Calculated properties

With r2SCAN, we obtain for Cu5Ge in Cmmm a field gradient Vzz (Ge) of -1.00 ×10²¹ V/m², a field gradient's asymmetry (Ge) of 0.93, a quadrupole coupling size (Ge) of 4.75 MHz and a highest NQR line (Ge) of 0.734 MHz.

With r2SCAN, we obtain for orthorhombic CaPt$_{5}$Sn$_{2}$ in Immm a field gradient Vzz (Ca) of 2.13 ×10²¹ V/m², a field gradient's asymmetry (Ca) of 0.26, a quadrupole coupling size (Ca) of 2.10 MHz, a highest NQR line (Ca) of 0.446 MHz, a field gradient Vzz (Sn) of 14.4 ×10²¹ V/m² and a field gradient's asymmetry (Sn) of 0.58.

Calculations on orthorhombic Gd(SO$_{4}$)F (gadolinium fluoride sulfate) in Pnma with r2SCAN yield a field gradient Vzz (Gd) of -13.3 ×10²¹ V/m², a field gradient's asymmetry (Gd) of 0.11, a quadrupole coupling size (Gd) of 409 MHz, a highest NQR line (Gd) of 205 MHz, a field gradient Vzz (S) of 1.85 ×10²¹ V/m² and a field gradient's asymmetry (S) of 0.73.

With r2SCAN+rVV10, we obtain for orthorhombic K$_{2}$NaAlP$_{2}$ in Ibam a field gradient Vzz (P) of -2.95 ×10²¹ V/m² and a field gradient's asymmetry (P) of 0.00.

With r2SCAN, we obtain for tetragonal IrCuZn$_{2}$ in P4/mmm a field gradient Vzz (Cu) of 5.85 ×10²¹ V/m², a field gradient's asymmetry (Cu) of 0.00, a quadrupole coupling size (Cu) of 31.1 MHz, a highest NQR line (Cu) of 15.6 MHz, a field gradient Vzz (Zn) of 6.31 ×10²¹ V/m² and a field gradient's asymmetry (Zn) of 0.09.

With r2SCAN, we obtain for monoclinic Y$_{2}$IrGe in P2$_{1}$/m a field gradient Vzz (Ge) of -2.75 ×10²¹ V/m², a quadrupole coupling size (Ge) of 13.0 MHz and a highest NQR line (Ge) of 2.14 MHz.

With r2SCAN+U, we obtain for monoclinic Cu$_{5}$MnF$_{12}$ in C2/m a field gradient Vzz (Mn) of -4.01 ×10²¹ V/m², a field gradient's asymmetry (Mn) of 0.99, a quadrupole coupling size (Mn) of 32.0 MHz and a highest NQR line (Mn) of 8.48 MHz.

Calculations on hexagonal BaCdOTe in P6$_{3}$mc with r2SCAN+rVV10 yield a field gradient Vzz (Ba) of 15.9 ×10²¹ V/m², a field gradient's asymmetry (Ba) of 0.00, a quadrupole coupling size (Ba) of 90.5 MHz, a highest NQR line (Ba) of 45.3 MHz, a field gradient Vzz (Cd) of -10.4 ×10²¹ V/m² and a field gradient's asymmetry (Cd) of 0.00.

With r2SCAN+rVV10, we obtain for trigonal RbPbBiBr$_{6}$ in P-31c a field gradient Vzz (Bi) of -0.122 ×10²¹ V/m², a field gradient's asymmetry (Bi) of 0.00, a quadrupole coupling size (Bi) of 1.25 MHz, a highest NQR line (Bi) of 0.208 MHz, a field gradient Vzz (Br) of 16.9 ×10²¹ V/m² and a field gradient's asymmetry (Br) of 0.99.

With r2SCAN+rVV10, we obtain for YBiOSe2 in P4/nmm a field gradient Vzz (O) of 0.155 ×10²¹ V/m², a field gradient's asymmetry (O) of 0.00, a quadrupole coupling size (O) of 0.096 MHz and a highest NQR line (O) of 0.029 MHz.

Calculations on tetragonal Sr$_{3}$SiO$_{5}$ (strontium oxyorthosilicate) in P4/ncc with r2SCAN yield a field gradient Vzz (Si) of -1.03 ×10²¹ V/m² and a field gradient's asymmetry (Si) of 0.00.

Calculations on GdPdAl in P-62m with r2SCAN yield a field gradient Vzz (Gd) of -6.67 ×10²¹ V/m², a field gradient's asymmetry (Gd) of 0.86, a quadrupole coupling size (Gd) of 205 MHz, a highest NQR line (Gd) of 114 MHz, a field gradient Vzz (Al) of -1.06 ×10²¹ V/m² and a field gradient's asymmetry (Al) of 0.34.

With r2SCAN, we obtain for tetragonal Mn(BH$_{4}$)$_{2}$ (manganese(II) borohydride) in I4$_{1}$/acd a field gradient Vzz (Mn) of -0.17 ×10²¹ V/m², a field gradient's asymmetry (Mn) of 0.05, a quadrupole coupling size (Mn) of 1.35 MHz, a highest NQR line (Mn) of 0.406 MHz, a field gradient Vzz (B) of 0.39 ×10²¹ V/m² and a field gradient's asymmetry (B) of 0.06.

With r2SCAN, we obtain for orthorhombic MgTa$_{2}$N$_{4}$ in Cmcm a field gradient Vzz (Mg) of 1.93 ×10²¹ V/m², a field gradient's asymmetry (Mg) of 0.26, a quadrupole coupling size (Mg) of 9.30 MHz, a highest NQR line (Mg) of 2.75 MHz, a field gradient Vzz (Ta) of -9.45 ×10²¹ V/m² and a field gradient's asymmetry (Ta) of 0.66.

With r2SCAN, we obtain for monoclinic TiCo$_{2}$Ni$_{6}$ in C2/m a field gradient Vzz (Ti) of -0.47 ×10²¹ V/m², a field gradient's asymmetry (Ti) of 0.24, a quadrupole coupling size (Ti) of 2.80 MHz, a highest NQR line (Ti) of 0.596 MHz, a field gradient Vzz (Co) of -2.54 ×10²¹ V/m² and a field gradient's asymmetry (Co) of 0.57.

With r2SCAN, we obtain for SrNiPN in P4/nmm a field gradient Vzz (Sr) of 2.06 ×10²¹ V/m², a field gradient's asymmetry (Sr) of 0.00, a quadrupole coupling size (Sr) of 15.2 MHz, a highest NQR line (Sr) of 2.54 MHz, a field gradient Vzz (Ni) of -1.06 ×10²¹ V/m² and a field gradient's asymmetry (Ni) of 0.00.